Calculated properties

- rock-salt CaSe (Fm-3m), As on Se's site: r2SCAN+rVV10 with HSE06 band edges zero-phonon line energy E<sub>ZPL</sub> for capture of an electron by the defect with charge 0 1.93 eV, d<sub>FC</sub> (electron capture, initial charge state 0) 0.44 eV, average vibrational quantum for electron capture by a centre of charge 0 28 meV, lower bound on the Huang–Rhys factor S for electron capture in charge state 0 15.8, classical nonradiative multiphonon (NMP) barrier for electron capture in charge state 0 1.27 eV, emission peak energy for radiative electron capture in charge state 0 1.49 eV
- CaZr2TeO8 (Cmmm), Al on Zr's site: r2SCAN with HSE06 band edges zero-phonon line energy E<sub>ZPL</sub> for capture of an electron by the defect with charge 0 2.45 eV, d<sub>FC</sub> (electron capture, initial charge state 0) 1.95 eV, average vibrational quantum for electron capture by a centre of charge 0 70 meV, lower bound on the Huang–Rhys factor S for electron capture in charge state 0 27.9, classical nonradiative multiphonon (NMP) barrier for electron capture in charge state 0 0.03 eV
- SrGa2As2 (P2/m), O on As's site, site 2n at 0.26 0.5 0.53: r2SCAN with HSE06 band edges (remark: further charges may be stable) zero-phonon line energy E<sub>ZPL</sub> for capture of an electron by the defect with charge 0 0.41 eV, d<sub>FC</sub> (electron capture, initial charge state 0) 0.21 eV, average vibrational quantum for electron capture by a centre of charge 0 19 meV, lower bound on the Huang–Rhys factor S for electron capture in charge state 0 11.2, classical nonradiative multiphonon (NMP) barrier for electron capture in charge state 0 0.05 eV
- pucherite (BiVO<sub>4</sub>), N<sub>O</sub>, Wyckoff 8d, x = 0.15, y = 0.31, z = 0.04: r2SCAN with HSE06 band edges zero-phonon line energy E<sub>ZPL</sub> for capture of an electron by the defect with charge 0 2.63 eV, d<sub>FC</sub> (electron capture, initial charge state 0) 1.13 eV, average vibrational quantum for electron capture by a centre of charge 0 63 meV, lower bound on the Huang–Rhys factor S for electron capture in charge state 0 17.9, classical nonradiative multiphonon (NMP) barrier for electron capture in charge state 0 0.50 eV, emission peak energy for radiative electron capture in charge state 0 1.51 eV
- Hf<sub>2</sub>N<sub>2</sub>Se (P6<sub>3</sub>/mmc), Cr<sub>Hf</sub>: r2SCAN with HSE06 band edges zero-phonon line energy E<sub>ZPL</sub> for capture of an electron by the defect with charge 0 0.82 eV, d<sub>FC</sub> (electron capture, initial charge state 0) 0.63 eV, average vibrational quantum for electron capture by a centre of charge 0 61 meV, lower bound on the Huang–Rhys factor S for electron capture in charge state 0 10.3, classical nonradiative multiphonon (NMP) barrier for electron capture in charge state 0 0.02 eV
- AgIr(SO<sub>4</sub>)<sub>2</sub> (C2/m), V<sub>Ag</sub>: r2SCAN with HSE06 band edges (remark: further charges may be stable) zero-phonon line energy E<sub>ZPL</sub> for capture of an electron by the defect with charge 0 2.72 eV, d<sub>FC</sub> (electron capture, initial charge state 0) 0.57 eV, average vibrational quantum for electron capture by a centre of charge 0 107 meV, lower bound on the Huang–Rhys factor S for electron capture in charge state 0 5.4, classical nonradiative multiphonon (NMP) barrier for electron capture in charge state 0 2.01 eV, emission peak energy for radiative electron capture in charge state 0 2.15 eV
- Ca2Sb2O7 (Imma), Ca vacancy, site 4c at 0.25 0.25 0.25: r2SCAN with HSE06 band edges zero-phonon line energy E<sub>ZPL</sub> for capture of an electron by the defect with charge -1 2.07 eV, d<sub>FC</sub> (electron capture, initial charge state -1) 1.31 eV, average vibrational quantum for electron capture by a centre of charge -1 53 meV, lower bound on the Huang–Rhys factor S for electron capture in charge state -1 24.5, classical nonradiative multiphonon (NMP) barrier for electron capture in charge state -1 0.11 eV, emission peak energy for radiative electron capture in charge state -1 0.76 eV
- AcCl<sub>3</sub> (P6<sub>3</sub>/m), Zr<sub>Ac</sub>: r2SCAN+rVV10 with HSE06 band edges zero-phonon energy for hole capture at a centre of charge 0 3.47 eV, lattice relaxation energy for hole capture by the 0 charge state 0.81 eV, average phonon energy for hole capture in charge state 0 25 meV, lower-bound Huang-Rhys factor for capture of a hole by the defect with charge 0 32.9, classical NMP hole-capture barrier (initial charge state 0) 2.16 eV, PL peak position for radiative hole capture by the 0 charge state 2.65 eV
- CaGeO<sub>3</sub> perovskite (Pnma), N<sub>O</sub>, Wyckoff 8d, x = 0.21, y = 0.54, z = 0.71: r2SCAN with HSE06 band edges zero-phonon energy for hole capture at a centre of charge -1 2.30 eV, lattice relaxation energy for hole capture by the -1 charge state 1.04 eV, average phonon energy for hole capture in charge state -1 59 meV, lower-bound Huang-Rhys factor for capture of a hole by the defect with charge -1 17.7, classical NMP hole-capture barrier (initial charge state -1) 0.38 eV, PL peak position for radiative hole capture by the -1 charge state 1.26 eV
- Ag<sub>3</sub>BiCd<sub>2</sub>O<sub>6</sub> (C2/m), V<sub>Bi</sub>: r2SCAN with HSE06 band edges zero-phonon energy for hole capture at a centre of charge 0 0.49 eV, lattice relaxation energy for hole capture by the 0 charge state 0.18 eV, PL peak position for radiative hole capture by the 0 charge state 0.32 eV, PL band width W(300 K) for hole capture by the 0 state 0.22 eV
- Li3BN2 (P21/c), C on N's site, site 4e at 0.07 0.56 0.78: r2SCAN with HSE06 band edges zero-phonon line energy E<sub>ZPL</sub> for capture of an electron by the defect with charge 0 2.90 eV, d<sub>FC</sub> (electron capture, initial charge state 0) 0.73 eV, average vibrational quantum for electron capture by a centre of charge 0 92 meV, lower bound on the Huang–Rhys factor S for electron capture in charge state 0 7.8, emission peak energy for radiative electron capture in charge state 0 2.17 eV
- tetragonal SrSnO<sub>3</sub>, V<sub>Sn</sub>: r2SCAN with HSE06 band edges zero-phonon energy for hole capture at a centre of charge -1 1.78 eV, lattice relaxation energy for hole capture by the -1 charge state 1.30 eV
- low clinoenstatite MgSiO<sub>3</sub>, Pr<sub>Mg</sub>, Wyckoff position 4e at (0.24, 0.01, 0.46): r2SCAN with HSE06 band edges zero-phonon energy for hole capture at a centre of charge 0 5.78 eV, lattice relaxation energy for hole capture by the 0 charge state 0.95 eV, average phonon energy for hole capture in charge state 0 81 meV, lower-bound Huang-Rhys factor for capture of a hole by the defect with charge 0 11.6, classical NMP hole-capture barrier (initial charge state 0) 6.18 eV, PL peak position for radiative hole capture by the 0 charge state 4.83 eV
- wurtzite ZnS, S<sub>Zn</sub>: r2SCAN with HSE06 band edges zero-phonon energy for hole capture at a centre of charge -1 1.95 eV, lattice relaxation energy for hole capture by the -1 charge state 0.82 eV, average phonon energy for hole capture in charge state -1 20 meV, lower-bound Huang-Rhys factor for capture of a hole by the defect with charge -1 40.2, classical NMP hole-capture barrier (initial charge state -1) 0.39 eV, PL peak position for radiative hole capture by the -1 charge state 1.13 eV
- BaZn(CO<sub>3</sub>)F<sub>2</sub> (P6<sub>3</sub>/m), Li<sub>Zn</sub>: r2SCAN with HSE06 band edges (remark: further charges may be stable) zero-phonon line energy E<sub>ZPL</sub> for capture of an electron by the defect with charge 0 5.41 eV, d<sub>FC</sub> (electron capture, initial charge state 0) 1.60 eV, average vibrational quantum for electron capture by a centre of charge 0 85 meV, lower bound on the Huang–Rhys factor S for electron capture in charge state 0 18.7, classical nonradiative multiphonon (NMP) barrier for electron capture in charge state 0 2.27 eV, emission peak energy for radiative electron capture in charge state 0 3.81 eV
- Bi<sub>3</sub>Ga<sub>5</sub>O<sub>12</sub> (Ia-3d), Sn<sub>Bi</sub>: r2SCAN with HSE06 band edges zero-phonon line energy E<sub>ZPL</sub> for capture of an electron by the defect with charge 0 2.25 eV, d<sub>FC</sub> (electron capture, initial charge state 0) 1.15 eV, average vibrational quantum for electron capture by a centre of charge 0 50 meV, lower bound on the Huang–Rhys factor S for electron capture in charge state 0 23.1, classical nonradiative multiphonon (NMP) barrier for electron capture in charge state 0 0.26 eV, emission peak energy for radiative electron capture in charge state 0 1.10 eV